DFT results

CuPt6Pd5 (Immm) by r2SCAN => average volume per atom 15 Å³ per atom
CdSeO4 (Pmn2_1) by r2SCAN => static relative permittivity 8
double perovskite NiSr2TeO6 (C2/m) by r2SCAN+U => minimum tellurium–oxygen bond distance d_min 1.92 Å, minimum nickel–oxygen bond distance d_min 2.07 Å, minimum strontium–oxygen bond distance d_min 2.52 Å
Sc2ZnGeO6 (R3) by LDA => me* 0.51 m₀
C7H8N4Te (P2_1) by r2SCAN+D3(BJ) (remark: doubtful) => me* 4.57 m₀
IrNiCrV (Pmmm) by r2SCAN => calculated energy gap 0.0 eV
V7Ge (I4/mmm) by r2SCAN => formation energy -0.1 eV/atom
AuCuZr2 (P4mm) by r2SCAN => real relative permittivity (n² − k²) at 633 nm 10, imaginary part of the relative permittivity at 633 nm 25
ZnAgPO4 (P2_1), N on the O site, on the 2a site, fractional coordinates 0.23, 0.17, 0.68 by HSE06 (remark: further charges may be stable) => E(0/-) - E_VBM 2.12 eV, E_CBM - E(0/-) 1.77 eV
AgLaSrSe3 (Cmcm) by MACE-MPA-0 (machine-learned potential) => minimum optical phonon frequency ω_min at the Γ point (imaginary modes negative) 40.16 cm-1
MnCaI4 (C2/m) by r2SCAN+U+rVV10 => modulus of the Mn atomic spin moment with SO coupling 4.65 μ_B
TaNiB (Pnma) by r2SCAN => formation energy -0.7 eV/atom